When LiSnN (P6$_3$mc, hexagonal) is calculated with the RPA on parting layers (on PBEsol's orbitals, with r²SCAN+rVV10's spacing and relaxation), the RPA exfoliation energy is 60.5 meV/Å².